Calculated properties

rev-vdW-DF2 run on Ga3AlBAs5 (Imm2, no. 44) finished: unit cell volume = 432.7 Å³, number of atoms in the cell = 20
GGA-PBEsol run on Zr3V3SiAs2 (P-62m, no. 189) finished: cell volume V (9 atoms) = 145.0 Å³
r²SCAN run on LaNi2Ge2 (I4/mmm, no. 139) finished: unit cell volume (10 atoms) = 173.3 Å³, volume per atom = 17.33 Å³
BLYP run on BaCo6As2 (P4/mmm, no. 123) (remark: doubtful) finished: conventional cell volume (Z = 1) = 152.0 Å³
r²SCAN+U run on Rb2FeTiO4 (C222_1, no. 20) finished: unit cell volume (32 atoms) = 568.6 Å³
r²SCAN run on Cr2VS4 (Cm, no. 8) finished: unit-cell volume (14 atoms) = 230.6 Å³
PBE+U run on γ-copper monobromide (F-43m, no. 216) finished: cell volume V (Z = 4) = 191.1 Å³
r²SCAN+rVV10 run on ScNbSb (Cmcm, no. 63) finished: unit-cell volume = 523.2 Å³, number of formula units Z = 8
GGA-PBEsol run on SrCu2O3 (Cmmm, no. 65) finished: unit cell volume = 156.9 Å³, number of formula units Z = 2, volume per atom = 13.08 Å³
GGA-PBE run on SrP2O3N2 (Pmc2_1, no. 26) finished: volume of the unit cell = 232.5 Å³, number of formula units Z = 2
rVV10 run on Pd2PtSn (P4/mmm) finished: volume of the unit cell = 67.90 Å³, number of formula units Z = 1, volume per atom = 16.97 Å³
r²SCAN+rVV10 run on CdHg2ZnS4 (R3m, no. 160) finished: unit cell volume (hexagonal axes) = 571.1 Å³, number of formula units Z = 3, volume per atom = 23.80 Å³